Calculated properties

Q: What does r2SCAN+rVV10 give for Ba4US6 [R-3c]?
A: The energy above the ground-state hull is 0.0 meV atom⁻¹, the cohesion energy is 5.34 eV/atom, the ρ_calc is 4.98 g/cm³ and the DFT+SOC formation energy is -2.308 eV/atom.

Task: estimate the r2SCAN+rVV10 result for C12H20Si2 [C2221].
Answer: energy above the ground-state hull 202 meV atom⁻¹, cohesion energy 4.40 eV/atom and ρ_calc 1.15 g/cm³

Q: What does r2SCAN+rVV10 give for Li2CaRuCl8 [P-1]?
A: The energy above the ground-state hull is 49 meV atom⁻¹, the cohesion energy is 3.58 eV/atom and the ρ_calc is 2.62 g/cm³.

Task: estimate the r2SCAN+rVV10 result for CsRbSiSe3 [C2/m].
Answer: energy above the ground-state hull 9 meV atom⁻¹, cohesion energy 3.58 eV/atom and ρ_calc 3.88 g/cm³

Q: What does r2SCAN+U give for ScTaVO6 [P42nm]?
A: The energy above the ground-state hull is 50 meV atom⁻¹, the ρ_calc is 6.17 g/cm³ and the DFT+SOC formation energy is -3.157 eV/atom.

Q: What does r2SCAN+rVV10 give for PaICl6 [P-1]?
A: The energy above the ground-state hull is 32 meV atom⁻¹, the cohesion energy is 3.67 eV/atom, the ρ_calc is 3.71 g/cm³ and the DFT+SOC formation energy is -1.664 eV/atom.

Q: What does r2SCAN+rVV10 give for Rb6GeCl8 [R-3]?
A: The energy above the ground-state hull is 39 meV atom⁻¹, the cohesion energy is 3.31 eV/atom and the ρ_calc is 3.01 g/cm³.

Q: What does r2SCAN+U+rVV10 give for Mn2GeCl6 [C2/m]?
A: The energy above the ground-state hull is 53 meV atom⁻¹ and the ρ_calc is 3.01 g/cm³.

Q: What does r2SCAN+rVV10 give for C11H20Cl2GeN2 [Cc]?
A: The energy above the ground-state hull is 133 meV atom⁻¹, the cohesion energy is 4.31 eV/atom and the ρ_calc is 1.54 g/cm³.

Task: estimate the r²SCAN result for Cs3BiV2O8 [P-3m1].
Answer: energy above the ground-state hull 0.0 meV atom⁻¹, cohesion energy 4.90 eV/atom, ρ_calc 5.06 g/cm³ and DFT+SOC formation energy -2.265 eV/atom

Task: estimate the r²SCAN result for LiCe2CuO2Se2 [P-4m2].
Answer: energy above the ground-state hull 14 meV atom⁻¹, cohesion energy 5.43 eV/atom and ρ_calc 6.25 g/cm³

Q: What does r²SCAN give for CsNaCeO3 [P21/m]?
A: The energy above the ground-state hull is 60 meV atom⁻¹, the cohesion energy is 4.91 eV/atom and the ρ_calc is 4.68 g/cm³.

Task: estimate the r2SCAN+rVV10 result for C18H10N2O [P-1].
Answer: energy above the ground-state hull 280 meV atom⁻¹, cohesion energy 5.57 eV/atom and ρ_calc 1.45 g/cm³

Q: What does r²SCAN give for Rb5PuO6 [C2/m]?
A: The energy above the ground-state hull is 0.0 meV atom⁻¹, the cohesion energy is 4.05 eV/atom, the ρ_calc is 5.23 g/cm³ and the DFT+SOC formation energy is -2.105 eV/atom.

Task: estimate the r2SCAN+rVV10 result for BiAuSe2 [R-3m].
Answer: energy above the ground-state hull 152 meV atom⁻¹, cohesion energy 3.09 eV/atom, ρ_calc 7.40 g/cm³ and DFT+SOC formation energy -0.060 eV/atom

Task: estimate the r2SCAN+rVV10 result for TlLaP2S6 [P21/c].
Answer: energy above the ground-state hull 0.0 meV atom⁻¹, cohesion energy 4.22 eV/atom, ρ_calc 4.13 g/cm³ and DFT+SOC formation energy -0.991 eV/atom

Q: What does r2SCAN+U give for Cs2AcNp3O12 [C2/m]?
A: The energy above the ground-state hull is 0.0 meV atom⁻¹ and the ρ_calc is 7.17 g/cm³.

Task: estimate the r2SCAN+rVV10 result for K2SmYS4 [P2/m] (remark: 4f levels left out).
Answer: energy above the ground-state hull 2 meV atom⁻¹ and ρ_calc 3.55 g/cm³

Task: estimate the r2SCAN+rVV10 result for Rb2Hg2PdBr8 [C2/m].
Answer: energy above the ground-state hull 0.0 meV atom⁻¹, cohesion energy 2.49 eV/atom, ρ_calc 5.41 g/cm³ and DFT+SOC formation energy -0.991 eV/atom

Task: estimate the r2SCAN+U result for PuS2O9 [P-1].
Answer: energy above the ground-state hull 0.0 meV atom⁻¹ and ρ_calc 4.44 g/cm³

Q: What does r²SCAN give for CsOH [Pnma]?
A: The energy above the ground-state hull is 0.0 meV atom⁻¹, the cohesion energy is 3.36 eV/atom and the ρ_calc is 4.47 g/cm³.

Task: estimate the r2SCAN+U result for Sr5Pu5O18 [P-1].
Answer: energy above the ground-state hull 0.0 meV atom⁻¹ and ρ_calc 7.66 g/cm³

Task: estimate the r2SCAN+U result for GdTi2O5 [Pbam].
Answer: energy above the ground-state hull 0.0 meV atom⁻¹ and ρ_calc 5.77 g/cm³

Task: estimate the r2SCAN+rVV10 result for C8H8FNO2 [P21/c].
Answer: energy above the ground-state hull 217 meV atom⁻¹, cohesion energy 4.98 eV/atom and ρ_calc 1.55 g/cm³